ScAl3N4 (space group Amm2) (start: r²SCAN, carriers: electrons) was studied in G0W0@r2SCAN, where its electron mass by G0W0, in the lightest direction equals 0.52 mₑ, its electron mass by G0W0, in the heaviest direction equals 0.93 mₑ, its assured density-of-states mass of the electrons by G0W0 equals 0.65 mₑ, its complexity factor of the electrons by G0W0 equals 1.1 and its assured complexity factor of the electrons by G0W0 equals 1.1.